- CaMgPt<sub>2</sub>Al<sub>2</sub> (P-3m1): r²SCAN interband ε2 (0.5 eV) 53, interband ε2 (0.75 eV) 38, interband ε2 (1 eV) 20, interband ε2 (1.25 eV) 13, interband ε2 (1.5 eV) 9.9, interband ε2 (2 eV) 13
- ordered Zr<sub>0.5</sub>Ti<sub>0.5</sub>Bi<sub>2</sub> (I422): r²SCAN+rVV10 interband ε2 (0.5 eV) 56, interband ε2 (0.75 eV) 43, interband ε2 (1 eV) 40, interband ε2 (1.25 eV) 37, interband ε2 (1.5 eV) 31, interband ε2 (2 eV) 31
- Zr<sub>2</sub>PTe (R3m): r²SCAN interband ε2 (3 eV) 11, interband ε2 (5 eV) 10
- NiRhSn2 (Pnnm): r²SCAN interband ε2 (3 eV) 9.8, interband ε2 (5 eV) 8.9
- La2Ni6ZnGe (C2/m): r²SCAN interband ε2 (0.5 eV) 71, interband ε2 (0.75 eV) 53, interband ε2 (1 eV) 45, interband ε2 (1.25 eV) 41, interband ε2 (1.5 eV) 33, interband ε2 (2 eV) 20
- lautite (CuAsS) (Pnma): r²SCAN interband ε2 (0.5 eV) 1.8, interband ε2 (0.75 eV) 4.4, interband ε2 (1 eV) 7.3, interband ε2 (1.25 eV) 7.8, interband ε2 (1.5 eV) 7.4, interband ε2 (2 eV) 7.0
- La<sub>2</sub>PdZn<sub>4</sub>Si<sub>3</sub> (P-4m2): r²SCAN interband ε2 (3 eV) 16, interband ε2 (5 eV) 8.6
- NdSe<sub>2</sub> (neodymium diselenide) (P4/nmm): r²SCAN interband ε2 (0.5 eV) 1.3, interband ε2 (0.75 eV) 0.51, interband ε2 (1 eV) 0.59, interband ε2 (1.25 eV) 0.79, interband ε2 (1.5 eV) 1.1, interband ε2 (2 eV) 1.6
- BaY(BO<sub>3</sub>)<sub>2</sub> (R-3): r²SCAN interband ε2 (0.5 eV) 0.03, interband ε2 (0.75 eV) 0.74, interband ε2 (1 eV) 3.8, interband ε2 (1.25 eV) 3.1, interband ε2 (1.5 eV) 1.7, interband ε2 (2 eV) 0.47
- Zr<sub>6</sub>CuBi<sub>2</sub> (P-62m): r²SCAN interband ε2 (3 eV) 13, interband ε2 (5 eV) 9.6
- YZrBi (P4/nmm): r²SCAN+rVV10 interband ε2 (0.5 eV) 29, interband ε2 (0.75 eV) 20, interband ε2 (1 eV) 21, interband ε2 (1.25 eV) 19, interband ε2 (1.5 eV) 19, interband ε2 (2 eV) 11
- Y<sub>2</sub>Pd<sub>6</sub>Ge (P-3m1): r²SCAN interband ε2 (3 eV) 14, interband ε2 (5 eV) 6.6